First-principles data

- a-Si$_{36.36}$N$_{18.18}$O$_{45.45}$, Ga$_{\mathrm{Si}}$ defect, mean over sites, Fermi level at the valence band's top, against α-Ga and Si: r2SCAN (remark: the same calculation in HSE06 failed its lab check in oxides; a learned potential made the glass) formation energy (charge 0) 4.15 eV, formation energy (charge -1) 4.77 eV, formation energy (charge -2) 9.37 eV